{"compound": "Y4AuGa12", "space_group": "Im-3m", "system": "temperature: 1360, phases: both", "method": "r²SCAN", "crystal-to-liquid enthalpy change ΔH at 1360 K by ab initio MD [kJ/mol]": 298, "DFT-MD volume difference at 1360 K (melt minus crystal, relative to the crystal) [%]": 8.2, "mass density ρ of the liquid phase at 1360 K from first-principles MD [g/cm³]": 6.04, "atomic diffusivity D_avg (melt, 1360 K, AIMD) [10⁻⁵ cm²/s]": 2.7, "AIMD DOS at E_F of the melt at 1360 K [per eV and atom]": 0.47, "crystal volume V at T = 1360 K from ab initio MD [Å^3/atom]": 20.76}